Simulation summary

* Cd<sub>5</sub>MgS<sub>4</sub>Te<sub>2</sub> in Pmm2, orthorhombic: DFT (PBEsol) unit cell volume (Z = 1) 327.3 Å³
* CrAs in Pnma: DFT (PBE) unit cell volume 127.1 Å³, number of atoms in the cell 8
* TaNO<sub>2</sub>F<sub>6</sub> in C2/m, monoclinic: BEEF-vdW volume of the unit cell (Z = 2) 305.9 Å³, volume per atom 15.29 Å³
* CoNiGe<sub>2</sub>Si<sub>2</sub> in R-3m, rhombohedral: PET-OMat-S (machine-learned potential) unit cell volume (hexagonal axes) 254.1 Å³, number of atoms in the cell 18
* Sr2Au2Sb in Immm: BLYP cell volume (Z = 2) 304.4 Å³
* WPt3Ag2 in P4/mmm: r2SCAN meta-GGA volume of the unit cell (Z = 1) 95.70 Å³
* LaCoH<sub>6</sub> in R-3m, rhombohedral: SevenNet-l3i5 (machine-learned potential) cell volume V (hexagonal axes, Z = 3) 200.0 Å³
* alpha-tantalum: HSE06 hybrid DFT unit-cell volume (2 atoms) 36.12 Å³, volume per atom 18.06 Å³